Computed values

Ba2GaGeAs (space group Pmmn); r2SCAN+rVV10; quadrupole coupling size (Ga) 47.6 MHz; highest NQR line (Ga) 23.9 MHz; field gradient Vzz (Ge) 5.93 ×10²¹ V/m²; quadrupole coupling size (Ge) 28.1 MHz; highest NQR line (Ge) 4.58 MHz